Calculated properties

According to r2SCAN, NiRuIr6 (space group P4/mmm) has a calculated band gap with spin-orbit coupling of 0.00 eV.

At the HSE06 level, Au2CuAgIn4Te8 (space group Amm2) shows a calculated smallest direct gap of 0.362 eV.

At the r2SCAN-L level, MgZrRuRh (space group F-43m) shows a formation energy of -0.58 eV per atom.

At the r2SCAN level, TiVW6 (space group P4/mmm) shows a bulk modulus of 276 GPa.

At the r2SCAN level, PbGaF5 (space group I4/m) shows an electrons per atom (filled shells, Pb 6s) of 1.9, a band centre from the valence band top (filled shells, Pb 6s) of -3.92 eV, an electrons per atom (filled shells, Pb 6p) of 0.6, a band centre from the valence band top (filled shells, Pb 6p) of -2.84 eV, an electrons per atom (filled shells, Ga 4s) of 0.4 and a band centre from the valence band top (filled shells, Ga 4s) of -5.84 eV.

At the r2SCAN level, UNi4In (space group F-43m) shows a states at Fermi level with spin-orbit coupling of 1.13 per eV per atom.

According to PBEsol, Rh substituting for Nb in ilmenite-type LiNbO3 (space group R-3) (1 in 8) has a lattice constant a of 5.170 Å, a lattice constant c of 14.14 Å, a mean distance from the doped site to its 6 nearest neighbours of 1.966 Å and a change in volume per atom of -0.988 %.

According to r2SCAN, Mg3NiIr2In3 (space group P-62m) has a width of hyperbolic range of 0.00 eV and a mean interband ε2 from 800 to 2500 nm of 43.

According to r2SCAN+rVV10, orthorhombic LiC(011) covered by tetragonal ZnP2(001) has a work of separation of 0.703 J/m², a shortest distance across of 2.05 Å and an interface dipole of 1.93 eV.

According to HSE06, S(i) in perovskite BaZrS3 (space group Pnma) (remark: further charges may be stable) has a transition level above valence band (+4/+2) of 0.59 eV, a transition level below conduction band (+4/+2) of 1.22 eV, a transition level above valence band (+2/0) of 0.76 eV and a transition level below conduction band (+2/0) of 1.05 eV.

According to r2SCAN, SrAgAu2In (space group I-4m2) has a bulk modulus of 70 GPa.

According to r2SCAN, Y2AlSi (space group Pmc21) has a bulk modulus of 80 GPa.

According to r2SCAN, the (10-1) surface of Ca2VN3 (space group C2/c) has a surface energy of 1.21 J/m².

According to HSE06, MnCr3(PO4)6 (space group P1) has a sizes of the largest moments within atomic spheres (Mn) of 2.60 μB, a sizes of the largest moments within atomic spheres (Cr) of 1.70 μB and a sizes of the largest moments within atomic spheres (O) of 0.10 μB.

According to r2SCAN with HSE06 band edges, Cl(O) in pucherite (BiVO4) (8d site (0.15, 0.31, 0.04)) (remark: further charges may be stable) has a zero phonon line (hole capture at charge 0) of 2.56 eV, a relaxation energy (hole capture at charge 0) of 0.89 eV, a mean phonon energy (hole capture at charge 0) of 67 meV, a lower bound on the Huang Rhys factor (hole capture at charge 0) of 13.2 and an emission peak if radiative (hole capture at charge 0) of 1.67 eV.

At the r2SCAN level, c-Si shows a nearest neighbours (Si–Si) of 2.36 Å.